When MgPt2Al (space group I4/mmm, no. 139) is calculated with HSE06 hybrid DFT, the cell volume (8 atoms) is 117.8 Å³.